{"formula": "Pt2TeS3", "sg": "No. 164", "xc": "HSE06+D3(BJ)", "remark": "doubtful: it relaxed to a cell whose proportions differ from the given one's by over 8%", "formation energy per atom [eV per atom]": -0.49}
{"formula": "PdAl2F6", "sg": "No. 225", "xc": "DFT-PBEsol", "formation energy per atom [eV per atom]": -1.23}
{"formula": "Hf2TaNbSi2", "sg": "No. 28", "case": "2 + 2 superlattice", "xc": "r²SCAN+SOC", "remark": "doubtful: it includes the strain energy of another functional's geometry", "formation energy per atom [eV per atom]": -0.71}
{"formula": "KV2(P2O7)2", "sg": "No. 2", "xc": "r²SCAN+U", "formation energy per atom [eV per atom]": -2.54}